Simulation summary

trigonal TlBiCdBr6 (No. 163); r2SCAN+rVV10; energy above hull: 33 meV/atom; cohesive energy: 2.59 eV/atom; density: 5.26 g/cm³; formation energy with spin-orbit coupling: -0.845 eV/atom
triclinic C16H24Mn2N2O10 (No. 2); r2SCAN+rVV10; energy above hull: 122 meV/atom; cohesive energy: 4.73 eV/atom; density: 1.80 g/cm³
triclinic Cs8CmO6 (No. 2); r2SCAN+rVV10; energy above hull: 38 meV/atom; cohesive energy: 3.42 eV/atom; density: 5.72 g/cm³; net moment: 6 μB per formula unit; formation energy with spin-orbit coupling: -1.601 eV/atom
monoclinic NaBeF3 (No. 15); r2SCAN; energy above hull: 0.0 meV/atom; cohesive energy: 4.83 eV/atom; density: 2.68 g/cm³
monoclinic NaTlCo2Cl6 (No. 15); r2SCAN+U+rVV10; energy above hull: 88 meV/atom; density: 3.43 g/cm³; formation energy with spin-orbit coupling: -1.188 eV/atom
Cs3Bi3USe8 (R-3m); r2SCAN+rVV10; energy above hull: 4 meV/atom; cohesive energy: 3.56 eV/atom; density: 5.95 g/cm³; formation energy with spin-orbit coupling: -0.991 eV/atom
CdSbO2F (P21/m); r2SCAN+rVV10; energy above hull: 11 meV/atom; cohesive energy: 3.90 eV/atom; density: 6.22 g/cm³; formation energy with spin-orbit coupling: -1.746 eV/atom
orthorhombic RbNaAg2Br4 (No. 23); r2SCAN+rVV10; energy above hull: 57 meV/atom; cohesive energy: 2.89 eV/atom; density: 4.41 g/cm³
Na2ZnU2(C2O4)6·4H2O (P-1); r2SCAN+U; energy above hull: 46 meV/atom; density: 3.37 g/cm³
triclinic C14H13BrO4 (No. 2); r2SCAN+rVV10; energy above hull: 273 meV/atom; cohesive energy: 4.93 eV/atom; density: 1.72 g/cm³
La2HfO5 (Pnma); r2SCAN; energy above hull: 30 meV/atom; cohesive energy: 7.32 eV/atom; density: 6.79 g/cm³; formation energy with spin-orbit coupling: -3.767 eV/atom
RbNaLiSb (R3m); r2SCAN+rVV10; energy above hull: 59 meV/atom; cohesive energy: 2.16 eV/atom; density: 2.81 g/cm³; formation energy with spin-orbit coupling: -0.565 eV/atom